| Formula | Symmetry | Case | lab value | Functional | Remark | Result |
|---|---|---|---|---|---|---|
| hexagonal Co(0001) on Mg3Sb2(10-11) | - | - | - | r2SCAN+rVV10 | this method failed a lab check: work of separation | ideal work of separation (W_sep) 1.62 J m-2 |
| hexagonal SrBe3O4 | P-62c, no. 190 | point defect C_O, 2d site at (2/3, 1/3, 0.25) | - | r2SCAN with HSE06 band edges | further charges may be stable | transition level ε(+/0) measured from the VBM 2.13 eV; transition level ε(+/0) measured down from the CBM 3.59 eV; transition level ε(0/-) measured from the VBM 3.93 eV; transition level ε(0/-) measured down from the CBM 1.80 eV; transition level ε(-/2-) measured from the VBM 4.98 eV; transition level ε(-/2-) measured down from the CBM 0.75 eV |
| orthorhombic SrCaMgAs2 | Cmc2_1, no. 36 | electrons in the conduction band | - | HSE06 + SOC | - | absolute Seebeck coefficient S(T = 900 K) at doping level N = 1e+18 cm⁻³ -539 μV K⁻¹; absolute Seebeck coefficient S(T = 900 K) at doping level N = 1e+19 cm⁻³ -343 μV K⁻¹; absolute Seebeck coefficient S(T = 900 K) at doping level N = 1e+20 cm⁻³ -166 μV K⁻¹; absolute Seebeck coefficient S(T = 900 K) at doping level N = 1e+21 cm⁻³ -72 μV K⁻¹ |
| tetragonal Ti3Fe2Zn | P4/mmm, no. 123 | 7.5 GPa | - | PBEsol | - | calculated electronic band gap 0.0 eV |
| rhombohedral AgBiS2 | R-3m, no. 166 | point defect H_i | - | r2SCAN with HSE06 band edges | - | transition level ε(+/-) measured from the VBM 0.96 eV; transition level ε(+/-) measured down from the CBM 0.15 eV |
| orthorhombic Au2O3 | Fdd2, no. 43 | point defect N_O, 16b (0.02, 0.33, 0.13) | - | r2SCAN with HSE06 band edges | - | zero-phonon line for hole capture in charge state -1 1.94 eV; relaxation energy for hole capture in charge state -1 0.31 eV; mean phonon energy ħω for hole capture at q = -1 47 meV; PL peak position for radiative hole capture by the -1 charge state 1.62 eV |
| rhombohedral Ca4VO5 | R-3m, no. 166 | - | - | r2SCANh | - | calculated smallest valence-to-conduction band separation at the same k-point 2.64 eV; ρ 3.78 g/cc |
| Zn0.8125Mg0.1875Te/AlSb heterojunction, pseudomorphic on GaSb(110) | - | - | - | HSE06 + SOC | - | VBM of Zn0.8125Mg0.1875Te relative to AlSb -0.584 eV; calculated band gap of Zn0.8125Mg0.1875Te 2.085 eV; calculated band gap of AlSb 1.433 eV |
| triclinic KTcBr6Cl | P1, no. 1 | - | - | r2SCAN+rVV10 | - | formation energy per atom -0.8 eV atom⁻¹ |
| cubic Ti3IrAl2C | Fd-3m, no. 227 | - | - | r²SCAN | - | shear modulus μ 116 GPa; Young's modulus E 289 GPa; Poisson's ratio 0.25; ρ 6.90 g/cc; bulk modulus (K) 190 GPa; universal anisotropy factor AU 0.00 |
| monoclinic PdAuCu3 | C2/c, no. 15 | [010], [100] shear strain component = +1.5% | - | HSE06 | - | calculated electronic band gap 0.0 eV |
| tetragonal MnAl3 | I4/mmm, no. 139 | - | MnAl3 (phase not stated): band gap 0 eV (metallic, no gap) | PBEsol+DMFT at 600 K with a fixed double counting, paramagnetic | - | DMFT-calculated electronic gap of the paramagnet 0.0 eV; instantaneous local moment (DFT+DMFT) 2.498 μ_B; local magnetic moment at long times in dynamical mean-field theory 1.84 μ_B |